First-principles data

Calculations on LuZrPSe in R3m with SCAN+rVV10 yield a cell volume V (hexagonal axes) of 243.7 Å³ and a number of formula units Z of 3.

With HSE03, we obtain for CaLa2Te3 in P-3m1 a cell volume V (6 atoms) of 200.0 Å³ and a volume per atom of 33.33 Å³.

With PET-OMat-S (machine-learned potential), we obtain for CdS in P3m1 a cell volume V (Z = 8) of 418.4 Å³.

With MACE-MPA-0+D3(BJ) (machine-learned potential), we obtain for GeSiN2O in Cc a cell volume V of 257.4 Å³ and a number of atoms in the cell of 20.

With EAM (force field), we obtain for Ta3TiW2Pt2 in I4mm a cell volume V (Z = 2) of 271.5 Å³.

With r²SCAN, we obtain for LiCu2TaS4 in P-42m a cell volume V of 184.2 Å³ and a number of atoms in the cell of 8.

Calculations on Mg3CdIr4Rh4Al4 in P-43m with PBEsol yield a cell volume V of 224.7 Å³ and a number of atoms in the cell of 16.

Calculations on WMoPd4 in P4/mmm with EAM (force field) yield a cell volume V of 95.62 Å³, a number of atoms in the cell of 6 and a volume per atom of 15.94 Å³.

With r²SCAN, we obtain for Cs3Na3P2 in P3m1 a cell volume V of 297.3 Å³ and a number of formula units Z of 1.

With r2SCAN+rVV10, we obtain for Pb2HgS2I2 in C2/m a cell volume V (14 atoms) of 450.0 Å³ and a volume per atom of 32.14 Å³.

With r2SCAN+rVV10, we obtain for SrLaPt in Pmmn a cell volume V of 219.7 Å³ and a number of atoms in the cell of 6.

Calculations on AgCuCdSnSeS3 in P1 with r2SCAN+D3(BJ)-ATM yield a cell volume V of 186.2 Å³, a number of formula units Z of 1 and a volume per atom of 23.28 Å³.

With MACE-MPA-0 (machine-learned potential), we obtain for BaFe2P2Br2 in C2/m a cell volume V of 326.6 Å³ and a number of formula units Z of 2.

Calculations on ZrTiGe2Si2 in F222 with PET-OMat-S (machine-learned potential) yield a cell volume V of 394.7 Å³ and a number of formula units Z of 4.

Calculations on Cu2ZnSnS4 in I-4 with HISS yield a cell volume V (16 atoms) of 319.2 Å³ and a volume per atom of 19.95 Å³.

With PBE+D3(BJ), we obtain for Ru2Cl5Br in Amm2 a cell volume V of 369.0 Å³ and a number of atoms in the cell of 16.

With r²SCAN, we obtain for CsTlCaO3 in C2/c a cell volume V (24 atoms) of 445.2 Å³.

With PET-OMat-S+D3(BJ) (machine-learned potential), we obtain for K2PdBr6 in R-3 a cell volume V (hexagonal axes) of 795.9 Å³ and a number of formula units Z of 3.

With r²SCAN, we obtain for YTiS3 in P21/c a cell volume V (Z = 8) of 754.8 Å³.

Calculations on NaSnBi2 in P4/mmm with MACE-MPA-0 (machine-learned potential) yield a cell volume V (Z = 1) of 118.1 Å³ and a volume per atom of 29.52 Å³.

Calculations on FeSi-type RuSi with WC yield a cell volume V (Z = 4) of 104.0 Å³ and a volume per atom of 13.00 Å³.

Calculations on SrPtBi2 in Cmmm with PBEsol yield a cell volume V of 232.6 Å³ and a number of atoms in the cell of 8.

Calculations on Mn3PtC in P-4m2 with r²SCAN yield a cell volume V of 62.55 Å³, a number of atoms in the cell of 5 and a volume per atom of 12.51 Å³.

With r2SCAN+rVV10, we obtain for Zn2AuInTe4 in I-4 a cell volume V of 485.6 Å³ and a number of formula units Z of 2.